[DFT (PBEsol)] Ba2ScNbO6 (space group Amm2), -3% biaxial strain in the (010) plane (remark: doubtful): static relative permittivity = 33.7; vs experiment: unstrained Ba2ScNbO6 (phase not stated): static permittivity = 35.7 (ceramic, microwave)
[r2SCAN meta-GGA] LaCu₂InO₄ (space group P3̄m1, trigonal): static relative permittivity = 10.9
[HSE06 hybrid DFT] RbLuO2 (space group R-3m): static relative permittivity = 14.3
[r²SCAN+D4] cubic BAs: static relative permittivity = 9.3
[r²SCAN+U and HSE06] CrSnVO₆ (space group P4₂nm, tetragonal): static relative permittivity = 36.3
[r2SCAN meta-GGA] Rb4Nb2Si8O23 (space group P-1): static relative permittivity = 8.5
[r²SCAN and HSE06] Li4NpO5 (space group I4/m): static relative permittivity = 14.7
[DFT (PBEsol)] KLi₂PO₃S (space group Cm, monoclinic): static relative permittivity = 8.5